First-principles data

Q: What does r2SCAN+rVV10 give for tetragonal Ba₂Cd (I4/mmm, tetragonal)?
A: The mean Bader atomic volume of barium is 43.0 Å^3 and the mean Bader atomic volume of cadmium is 51.9 Å^3.

Task: estimate the r2SCAN meta-GGA result for Sr2AcNpN4 (P2/m).
Answer: mean Bader atomic volume of strontium 18.1 Å^3, mean Bader atomic volume of actinium 22.4 Å^3, mean Bader atomic volume of neptunium 17.2 Å^3 and mean Bader atomic volume of nitrogen 17.3 Å^3

Q: What does r2SCAN meta-GGA give for EuCuGa3 (I4mm)?
A: The mean Bader atomic volume of europium is 19.7 Å^3, the mean Bader atomic volume of copper is 16.9 Å^3 and the mean Bader atomic volume of gallium is 19.0 Å^3.

Task: estimate the r2SCAN meta-GGA result for tetragonal Ti₂PtZn (I4/mmm, tetragonal).
Answer: mean Bader atomic volume of titanium 10.8 Å^3, mean Bader atomic volume of platinum 24.4 Å^3 and mean Bader atomic volume of zinc 15.4 Å^3

Q: What does r2SCAN+rVV10 give for rhombohedral GdBrF₂ (R3̄m, rhombohedral)?
A: The mean Bader atomic volume of gadolinium is 14.2 Å^3, the mean Bader atomic volume of bromine is 35.6 Å^3 and the mean Bader atomic volume of fluorine is 11.1 Å^3.

Q: What does r2SCAN meta-GGA give for cubic Ti₃Si (Pm3̄m, cubic)?
A: The mean Bader atomic volume of titanium is 12.9 Å^3 and the mean Bader atomic volume of silicon is 23.5 Å^3.

Task: estimate the r2SCAN+rVV10 result for monoclinic C₆H₇NO₃S (P2₁/c, monoclinic).
Answer: mean Bader atomic volume of carbon 10.2 Å^3, mean Bader atomic volume of hydrogen 4.5 Å^3, mean Bader atomic volume of oxygen 17.5 Å^3, mean Bader atomic volume of nitrogen 13.3 Å^3 and mean Bader atomic volume of sulfur 5.0 Å^3

Task: estimate the r2SCAN meta-GGA result for monoclinic SmCdB₅O₁₀ (P2₁/c, monoclinic).
Answer: mean Bader atomic volume of samarium 15.0 Å^3, mean Bader atomic volume of cadmium 13.8 Å^3, mean Bader atomic volume of boron 1.3 Å^3 and mean Bader atomic volume of oxygen 12.7 Å^3

Task: estimate the r2SCAN meta-GGA result for monoclinic CuAg₈Ga₂ (C2/m, monoclinic).
Answer: mean Bader atomic volume of copper 13.5 Å^3, mean Bader atomic volume of silver 17.2 Å^3 and mean Bader atomic volume of gallium 15.3 Å^3

Task: estimate the r2SCAN meta-GGA result for GdZr2F11 (Ibam).
Answer: mean Bader atomic volume of gadolinium 13.9 Å^3, mean Bader atomic volume of zirconium 9.7 Å^3 and mean Bader atomic volume of fluorine 14.7 Å^3

Task: estimate the r2SCAN meta-GGA result for tetragonal Ti₃Rh₂Au (P4/mmm, tetragonal).
Answer: mean Bader atomic volume of titanium 10.1 Å^3, mean Bader atomic volume of rhodium 20.0 Å^3 and mean Bader atomic volume of gold 22.7 Å^3

Q: What does r2SCAN meta-GGA give for ZrTaW4 (F-43m)?
A: The mean Bader atomic volume of zirconium is 13.6 Å^3, the mean Bader atomic volume of tantalum is 16.8 Å^3 and the mean Bader atomic volume of tungsten is 19.2 Å^3.

Task: estimate the r2SCAN meta-GGA result for orthorhombic NbPdPt (Imm2, orthorhombic).
Answer: mean Bader atomic volume of niobium 12.9 Å^3, mean Bader atomic volume of palladium 15.8 Å^3 and mean Bader atomic volume of platinum 18.4 Å^3

Task: estimate the r2SCAN meta-GGA result for monoclinic Ca₃Ag₃In (C2/m, monoclinic).
Answer: mean Bader atomic volume of calcium 16.4 Å^3, mean Bader atomic volume of silver 35.5 Å^3 and mean Bader atomic volume of indium 29.8 Å^3

Q: What does r2SCAN+rVV10 give for RbHgInBr4 (C2/m)?
A: The mean Bader atomic volume of rubidium is 30.6 Å^3, the mean Bader atomic volume of mercury is 43.0 Å^3, the mean Bader atomic volume of indium is 19.3 Å^3 and the mean Bader atomic volume of bromine is 41.9 Å^3.

Q: What does r2SCAN meta-GGA give for rhombohedral YPd₄ZnAl₂ (R3̄m, rhombohedral)?
A: The mean Bader atomic volume of yttrium is 15.6 Å^3, the mean Bader atomic volume of palladium is 22.6 Å^3, the mean Bader atomic volume of zinc is 10.7 Å^3 and the mean Bader atomic volume of aluminum is 8.1 Å^3.